Computed values

At the r²SCAN with HSE06's shift level, amorphous In78Zn22 oxide (remark: a learned potential made the glass) shows a refractive index at 633 nm of 2.151. At the r²SCAN with HSE06's shift level, non-crystalline Zn–Sn–Ga–O (19.2 at.% Zn, 15.1 at.% Sn, 6.5 at.% Ga and 59.2 at.% O) (remark: a learned potential made the glass) shows a refractive index at 633 nm of 2.043. According to r²SCAN with HSE06's shift, non-crystalline Sn–Al–In–Zn–O (27.6 at.% Sn, 2.4 at.% Al, 2.4 at.% In, 2.4 at.% Zn and 65 at.% O) (remark: a learned potential made the glass) has a refractive index at 633 nm of 2.070. According to r²SCAN with HSE06's shift, non-crystalline In–Zn–Sn–O (19.2 at.% In, 15.4 at.% Zn, 7.1 at.% Sn and 58.3 at.% O) (remark: a learned potential made the glass) has a refractive index at 633 nm of 2.118.